{"compound": "SnH6C2OSF2", "space_group": "P-1", "method": "r2SCAN+rVV10", "mean Bader effective charge QB of Sn [e]": 1.55, "mean Bader effective charge QB of H [e]": 0.09, "mean Bader effective charge QB of C [e]": -0.22, "mean Bader effective charge QB of O [e]": -1.35, "mean Bader effective charge QB of S [e]": 1.25, "mean Bader effective charge QB of F [e]": -0.79}
{"compound": "SrPtCd", "space_group": "Pnma", "method": "DFT-r2SCAN", "mean Bader effective charge QB of Sr [e]": 1.36, "mean Bader effective charge QB of Pt [e]": -1.44, "mean Bader effective charge QB of Cd [e]": 0.08}
{"compound": "Ca2InN", "space_group": "Cmcm", "method": "DFT-r2SCAN", "mean Bader effective charge QB of Ca [e]": 1.37, "mean Bader effective charge QB of In [e]": -0.74, "mean Bader effective charge QB of N [e]": -2.00}
{"compound": "Zr5TaRu4", "space_group": "P4/mmm", "method": "DFT-r2SCAN", "mean Bader effective charge QB of Zr [e]": 1.42, "mean Bader effective charge QB of Ta [e]": -0.83, "mean Bader effective charge QB of Ru [e]": -1.57}
{"compound": "Rb3NaAu2As2", "space_group": "Pm", "method": "r2SCAN+rVV10", "mean Bader effective charge QB of Rb [e]": 0.73, "mean Bader effective charge QB of Na [e]": 0.82, "mean Bader effective charge QB of Au [e]": -0.55, "mean Bader effective charge QB of As [e]": -0.96}
{"compound": "CaRhAs2", "space_group": "Pnma", "method": "DFT-r2SCAN", "mean Bader effective charge QB of Ca [e]": 1.41, "mean Bader effective charge QB of Rh [e]": -0.33, "mean Bader effective charge QB of As [e]": -0.54}
{"compound": "MgZrPt2Zn2", "space_group": "P-3m1", "method": "DFT-r2SCAN", "mean Bader effective charge QB of Mg [e]": 1.61, "mean Bader effective charge QB of Zr [e]": 1.75, "mean Bader effective charge QB of Pt [e]": -1.76, "mean Bader effective charge QB of Zn [e]": 0.08}
{"compound": "AgCuOsCl6", "space_group": "P-31c", "method": "DFT-r2SCAN", "mean Bader effective charge QB of Ag [e]": 0.68, "mean Bader effective charge QB of Cu [e]": 0.87, "mean Bader effective charge QB of Os [e]": 1.38, "mean Bader effective charge QB of Cl [e]": -0.49}
{"compound": "La6Sb4O12Te3", "space_group": "Fd-3m", "method": "DFT-r2SCAN", "mean Bader effective charge QB of La [e]": 2.12, "mean Bader effective charge QB of Sb [e]": 1.70, "mean Bader effective charge QB of O [e]": -1.36, "mean Bader effective charge QB of Te [e]": -1.08}
{"compound": "Sc8Cu2Zn", "space_group": "C2/m", "method": "DFT-r2SCAN", "mean Bader effective charge QB of Sc [e]": 0.74, "mean Bader effective charge QB of Cu [e]": -1.66, "mean Bader effective charge QB of Zn [e]": -2.22}
{"compound": "Mg2Ni12P7", "space_group": "P-6", "method": "DFT-r2SCAN", "mean Bader effective charge QB of Mg [e]": 1.69, "mean Bader effective charge QB of Ni [e]": 0.11, "mean Bader effective charge QB of P [e]": -0.67}
{"compound": "HfPd6Pt", "space_group": "P4/mmm", "method": "DFT-r2SCAN", "mean Bader effective charge QB of Hf [e]": 1.87, "mean Bader effective charge QB of Pd [e]": -0.26, "mean Bader effective charge QB of Pt [e]": -0.30}
{"compound": "iron orthosilicate (Fe2SiO4)", "space_group": "Pnma", "method": "r2SCAN+U", "mean Bader effective charge QB of Fe [e]": 1.49, "mean Bader effective charge QB of Si [e]": 3.30, "mean Bader effective charge QB of O [e]": -1.57}
{"compound": "VFe14Si", "space_group": "Cmmm", "method": "DFT-r2SCAN", "mean Bader effective charge QB of V [e]": 0.89, "mean Bader effective charge QB of Fe [e]": -0.03, "mean Bader effective charge QB of Si [e]": -0.46}
{"compound": "C12H18BBrN3P", "space_group": "P-1", "method": "r2SCAN+rVV10", "mean Bader effective charge QB of C [e]": -0.06, "mean Bader effective charge QB of H [e]": -0.05, "mean Bader effective charge QB of B [e]": 1.72, "mean Bader effective charge QB of P [e]": 1.69, "mean Bader effective charge QB of N [e]": -0.54, "mean Bader effective charge QB of Br [e]": -0.09}
{"compound": "Rb2TlHgCl5", "space_group": "Cmcm", "method": "r2SCAN+rVV10", "mean Bader effective charge QB of Rb [e]": 0.86, "mean Bader effective charge QB of Tl [e]": 0.69, "mean Bader effective charge QB of Hg [e]": 0.94, "mean Bader effective charge QB of Cl [e]": -0.67}
{"compound": "Cs2MnV2O6Br2", "space_group": "Cmm2", "method": "r2SCAN+U", "mean Bader effective charge QB of Cs [e]": 0.89, "mean Bader effective charge QB of Mn [e]": 1.48, "mean Bader effective charge QB of V [e]": 2.27, "mean Bader effective charge QB of O [e]": -1.05, "mean Bader effective charge QB of Br [e]": -0.76}
{"compound": "alpha-Ga2O3", "space_group": "R-3c", "method": "DFT-r2SCAN", "mean Bader effective charge QB of Ga [e]": 2.00, "mean Bader effective charge QB of O [e]": -1.34}
{"compound": "Hf2AuIn", "space_group": "P4/mmm", "method": "DFT-r2SCAN", "mean Bader effective charge QB of Hf [e]": 1.14, "mean Bader effective charge QB of Au [e]": -1.45, "mean Bader effective charge QB of In [e]": -0.83}
{"compound": "Au4Zn3", "space_group": "I4/mmm", "method": "DFT-r2SCAN", "mean Bader effective charge QB of Au [e]": -0.44, "mean Bader effective charge QB of Zn [e]": 0.59}
{"compound": "Ba2Gd(BO3)2Cl", "space_group": "P21/m", "method": "DFT-r2SCAN", "mean Bader effective charge QB of Ba [e]": 1.63, "mean Bader effective charge QB of Gd [e]": 2.23, "mean Bader effective charge QB of B [e]": 2.40, "mean Bader effective charge QB of O [e]": -1.58, "mean Bader effective charge QB of Cl [e]": -0.83}
{"compound": "Bi2ZnO6", "space_group": "P42/mnm", "method": "DFT-r2SCAN", "mean Bader effective charge QB of Bi [e]": 2.63, "mean Bader effective charge QB of Zn [e]": 1.45, "mean Bader effective charge QB of O [e]": -1.12}
{"compound": "Ta3VGa2C2", "space_group": "P3m1", "method": "DFT-r2SCAN", "mean Bader effective charge QB of Ta [e]": 1.32, "mean Bader effective charge QB of V [e]": 1.25, "mean Bader effective charge QB of Ga [e]": -0.66, "mean Bader effective charge QB of C [e]": -1.95}
{"compound": "La3PdC", "space_group": "C2/m", "method": "DFT-r2SCAN", "mean Bader effective charge QB of La [e]": 1.18, "mean Bader effective charge QB of Pd [e]": -1.56, "mean Bader effective charge QB of C [e]": -1.99}